First-principles data

compound, symmetry, theory, result
omega-phase titanium, -, rev-vdW-DF2, unit cell volume 50.36 Å³; number of atoms in the cell 3
rhombohedral Li₃YSe₃, "R3̄, No. 148", r2SCAN meta-GGA, unit cell volume (hexagonal axes) 929.0 Å³; number of formula units Z 6
trigonal Ni₂Ge₃, "P3̄m1, No. 164", DFT (PBE), unit cell volume (Z = 1) 75.40 Å³
Pb6STe2Se3, C2/m, MACE-MPA-0 (machine-learned potential), unit cell volume 754.3 Å³; number of atoms in the cell 24
Sc10Bi3Sb5Te2, Amm2, DFT (PBEsol), unit cell volume 999.9 Å³; number of atoms in the cell 40; volume per atom 25.00 Å³
delafossite copper scandium oxide, "R3̄m, No. 166", HSE06 hybrid DFT, "unit cell volume (hexagonal axes, Z = 3) 153.4 Å³"
double perovskite Ba₂ZnMoO₆, -, DFT (PBEsol), unit cell volume (Z = 4) 524.6 Å³
tetragonal PbSrHf₂O₆, "I4̄2m, No. 121", r2SCAN meta-GGA, unit cell volume (Z = 2) 275.9 Å³; volume per atom 13.79 Å³
tetragonal Au₂WSe₄, "I4̄2m, No. 121", r²SCAN+rVV10, unit cell volume (14 atoms) 362.2 Å³
trigonal AgCuAl, "P3m1, No. 156", DFT (PBEsol), unit cell volume (3 atoms) 43.82 Å³
CsCl-type ScAl, -, SevenNet-0 (machine-learned potential), unit cell volume 38.72 Å³; number of formula units Z 1; volume per atom 19.36 Å³
trigonal Hf₂ZrS₄Se₂, "P3̄m1, No. 164", rev-vdW-DF2, unit cell volume 206.7 Å³; number of formula units Z 1; volume per atom 22.97 Å³
hexagonal CsMgCl3, P63/mmc, optB88-vdW, unit cell volume 275.0 Å³; number of atoms in the cell 10; volume per atom 27.50 Å³
Sr2IrRuFe2Si4, C222, MACE-MPA-0 (machine-learned potential), unit cell volume (20 atoms) 355.8 Å³; volume per atom 17.79 Å³
monoclinic Ti₂CN, "C2/m, No. 12", PET-OMAD-S (machine-learned potential), unit cell volume (16 atoms) 153.0 Å³
hexagonal WMoSe₂Te₂, "P6̄m2, No. 187", DFT-LDA, unit cell volume (6 atoms) 130.4 Å³; volume per atom 21.73 Å³